Calculated properties

When Ag4Au5Sn [P4/mmm] is calculated with DFT (r2SCAN), the product of resistivity and electron mean free path along the least favourable axis is 12.7 ×10⁻¹⁶ Ω m². We ran DFT (r2SCAN) on LaFeN₃ [P2₁/m, monoclinic] and found that its d_NN(N–N) is 1.26 Å, its first-neighbor distance r(Fe–N) is 1.78 Å and its first-neighbor distance r(La–N) is 2.50 Å. We ran DFT (r2SCAN) on La₂Pd₃Sb [P6₃/mmc, hexagonal] and found that its density of electronic states at ε_F is 0.25 per eV per atom. We ran DFT (r2SCAN) on CaZrAs2 [R3m] and found that its V_zz(Ca) is -2.07 ×10²¹ V/m², its EFG asymmetry parameter η at the Ca site is 0.00, its magnitude of C_Q(Ca) is 2.04 MHz, its highest zero-field quadrupole resonance frequency of the Ca nuclei is 0.437 MHz, its V_zz(Zr) is -2.90 ×10²¹ V/m² and its EFG asymmetry parameter η at the Zr site is 0.00. We ran DFT (r2SCAN) on L12-ordered CuAu₃ and found that its elastic shear modulus is 27.9 GPa, its Young's modulus is 79.0 GPa, its lateral contraction ratio ν is 0.41, its D_calc is 16.9 g/cm3, its modulus of hydrostatic compression is 154 GPa and its A_U is 0.75. We ran DFT (r2SCAN) on the Ba₂Hf₃O₈(110) surface [C2/m, monoclinic] (5.7 Å film) and found that its mean NN distance is 2.071 Å, its extent of the slab's atomic coordinates along the surface normal is 4.057 Å and its minimum nearest-neighbour distance is 1.886 Å. We ran DFT (r2SCAN) on a V(O)⁰ center in KNdW₂O₈ [C2/m, monoclinic] (O-rich) and found that its formation energy E_f is 5.20 eV. We ran r2SCAN+rVV10 on InNbCl₆ [C2/m, monoclinic] and found that its hull distance is 112 meV per atom, its cohesive energy per atom is 3.60 eV atom⁻¹ and its D_calc is 3.25 g/cm3.